Calculated properties

DFT-PBEsol gives CaYZn4 (No. 71) a cell volume V (12 atoms) of 239.0 Å³. DFT-HSE06 gives NbVNi4 (No. 65) a volume of the conventional unit cell (12 atoms) of 144.6 Å³.